Pnma Sb₂S₃ (100)/F4̄3m InSb (110) interface by r²SCAN+rVV10 => interface separation energy 0.207 J/m², d_min (film–substrate) 2.52 Å, interface dipole potential step ΔV 0.223 eV
I4̄ Cu₂ZnSnSe₄ (001)/P31c Si₃N₄ (101̄0) interface by r²SCAN+rVV10 => interface separation energy 1.81 J/m², d_min (film–substrate) 1.90 Å, interface dipole potential step ΔV 0.744 eV